| compound | symmetry | theory | result |
|---|---|---|---|
| TiCrSi4 | P2 | PBE | unit cell volume 234.7 Å³; number of formula units Z 3; volume per atom 13.04 Å³ |
| BaCuSnS₄ | I4mm | SevenNet-l3i5 (machine-learned potential) | cell volume V 333.9 Å³; number of atoms in the cell 14; volume per atom 23.85 Å³ |
| SnGe₅ | P2₁/m | rev-vdW-DF2 | unit cell volume 313.3 Å³; number of atoms in the cell 12; volume per atom 26.10 Å³ |
| Fe₃Se₄ | I4₁ | r2SCAN | unit cell volume 727.2 Å³; number of formula units Z 4 |
| Mn | Fmmm | CHGNet 0.3.0 (machine-learned potential) | unit-cell volume 43.79 Å³; number of atoms in the cell 4 |
| Ba₅Au₂O₈ | I4/mmm | SG4 | volume of the unit cell (30 atoms) 509.6 Å³ |
| TiVN₂ | P4/mmm | GFN1-xTB (tight binding) | unit cell volume (Z = 1) 33.20 Å³; volume per atom 8.299 Å³ |
| full-Heusler ScPd₂Sn | - | r2SCAN | volume of the unit cell (Z = 4) 280.3 Å³ |
| FePdRhGe | F-43m | MS-PBEl | unit cell volume (16 atoms) 220.2 Å³ |
| NiAuSn₈ | C222 | MACE-MPA-0 (machine-learned potential) | unit cell volume 494.3 Å³; number of formula units Z 2; volume per atom 24.71 Å³ |
| PbZnI4 | P3m1 | PBE+D3(BJ) | unit cell volume 216.0 Å³; number of formula units Z 1; volume per atom 36.01 Å³ |
| TaGe | P3m1 | PBEsol | cell volume V (8 atoms) 137.8 Å³; volume per atom 17.22 Å³ |
| cytosine monohydrate (C₄H₇N₃O₂) | - | r2SCAN+rVV10 | unit cell volume 551.7 Å³; number of formula units Z 4; volume per atom 8.620 Å³ |
| La₂C₂Te | C2/m | r2SCAN+rVV10 | unit-cell volume (Z = 2) 234.3 Å³ |
| NaRh6B4 | P6/mmm | r2SCAN | unit-cell volume 150.9 Å³; number of atoms in the cell 11 |
| Ir₃Pt | P4/mmm | r2SCAN+SOC | unit-cell volume 57.98 Å³; number of atoms in the cell 4; volume per atom 14.50 Å³ |